DFT results

formula; functional; work of separation [J/m²]; shortest distance across [Å]; interface dipole [eV]
R-3 CaPdF6(01-12) on P63mc ZnO(11-20); r2SCAN+rVV10; 0.914; 2.05; 0.765
rhombohedral NaN3(01-12) on top of cubic ZnS(100); r2SCAN+rVV10; 0.47; 2.16; -1.40